TaCu5Al4 in P4/mmm by r2SCAN => ρ_calc 7.629 g/cm3, average distance from each atom to its closest neighbor 2.540 Å, lattice parameter a 2.957 Å, c 15.10 Å, mean first-shell distance at the Cu site 2.653 Å
1:2 ordered perovskite Ba3MgTa2O9, at 600 kelvin by r2SCAN => percentage ratio of third-order to harmonic forces under classical thermal sampling 19, percent of heat-carrying phonon scattering due to four-phonon processes 11, Wigner coherence term as a percentage of total κ_L 19
amorphous Hf59Al24Ta17 oxide by r²SCAN+rVV10 (remark: a learned potential made the glass) => density d 8.06 g/cm3
Hf3Zr3In2 in Pmmm by r2SCAN => DOS(E_F) 0.75 per eV per atom